Calculated properties

Compound  Symmetry  Method  C46 [GPa]
monoclinic MgCdTe₂  Pm, #6  r²SCAN+rVV10 and r²SCAN  -2.3